TiSi3C4 [P-4m2] / PET-OMat-S (machine-learned potential) / lowest optical phonon at the zone centre (negative if imaginary): 169.0 cm⁻¹